DFT results

Calculations on Ti2PdIn [P21/m] with r2SCAN yield a DOS at the Fermi level of 0.54 per eV per atom.
With r2SCAN, we obtain for Au4HfCa [#123] a DOS at the Fermi level of 0.35 per eV per atom.
Calculations on Ba3ZrOs2O9 [P63/mmc] with r2SCAN yield a DOS at the Fermi level of 0.45 per eV per atom.
Calculations on Ga2Au4Y3 [#12] with r2SCAN yield a DOS at the Fermi level of 0.46 per eV per atom.
With r2SCAN, we obtain for MgPt3Ga3 [R-3] a DOS at the Fermi level of 0.26 per eV per atom.
With r2SCAN+rVV10, we obtain for MgIn5Se8 [F-43m] a DOS at the Fermi level of 0.20 per eV per atom.
With r2SCAN, we obtain for LaFe4B [P6/mmm] a DOS at the Fermi level of 0.59 per eV per atom.
Calculations on AlCu3Sc2 [#194] with r2SCAN yield a DOS at the Fermi level of 0.60 per eV per atom.
Calculations on Zn3Ca2 [#71] with r2SCAN yield a DOS at the Fermi level of 0.55 per eV per atom.
With r2SCAN, we obtain for ZnCu2Sc2 [#71] a DOS at the Fermi level of 0.76 per eV per atom.
With r2SCAN, we obtain for In2Pd6B [#225] a DOS at the Fermi level of 0.38 per eV per atom.
Calculations on Fe2Co6Ca3Sr5O24 [#1] with r2SCAN+U yield a DOS at the Fermi level of 0.10 per eV per atom.
Calculations on YRu2SiP [I4mm] with r2SCAN yield a DOS at the Fermi level of 0.31 per eV per atom.
Calculations on Rh5CoZr6 [#71] with r2SCAN yield a DOS at the Fermi level of 0.80 per eV per atom.
Calculations on Al2Co [#123] with r2SCAN yield a DOS at the Fermi level of 0.45 per eV per atom.
Calculations on Pd6MgAs4 [#187] with r2SCAN yield a DOS at the Fermi level of 0.43 per eV per atom.